DFT results

We ran r2SCAN on KScSnF6 [P3] and found that its hull distance is 76 meV/atom, its crystal binding energy relative to isolated atoms is 4.83 eV atom⁻¹, its mass density is 3.66 g/cc and its ΔHf (incl. SOC) is -3.337 eV atom⁻¹.
When Ba3Ge2P4 [C2/c] is calculated with r²SCAN+rVV10, the hull distance is 5 meV/atom, the crystal binding energy relative to isolated atoms is 4.16 eV atom⁻¹ and the mass density is 4.33 g/cc.
We ran r²SCAN+rVV10 on Na2Li3TlBr6 [C2/m] and found that its hull distance is 45 meV/atom, its crystal binding energy relative to isolated atoms is 3.11 eV atom⁻¹, its mass density is 4.19 g/cc and its ΔHf (incl. SOC) is -1.567 eV atom⁻¹.
We ran r²SCAN+rVV10 on C11H12ClNO3 [P-1] and found that its hull distance is 343 meV/atom, its crystal binding energy relative to isolated atoms is 4.73 eV atom⁻¹ and its mass density is 1.52 g/cc.